formula; space group; theory; remark; result
Ag12CuIn3; P4/mmm; PBEsol; -; cell volume (Z = 1) 274.2 Å³
Be₂CuGaTe₄; I4̄, no. 82; r2SCAN+rVV10; -; "volume of the conventional unit cell (16 atoms) 392.2 Å³; volume per atom 24.51 Å³"
Y4PoTe3; Pm-3m; rev-vdW-DF2; -; "cell volume 238.2 Å³; number of atoms in the cell 8; volume per atom 29.77 Å³"
Ba₂CaS₄Sr; Cmmm, no. 65; HSE06; -; "conventional cell volume (16 atoms) 470.5 Å³; volume per atom 29.41 Å³"
brannerite-type MnO₆V₂; -; PBEsol; -; "volume of the conventional unit cell 194.6 Å³; number of atoms in the cell 18"
Ge7Si3; R3m; PBE; -; conventional cell volume (hexagonal axes, 30 atoms) 680.1 Å³
Sn2MnO4; P42/mbc; r2SCAN; not the ground state; "conventional cell volume (Z = 4) 406.7 Å³; volume per atom 14.52 Å³"
Hf₃N₇V₄; C2/m, no. 12; PBEsol; -; "cell volume V 279.1 Å³; number of formula units Z 2"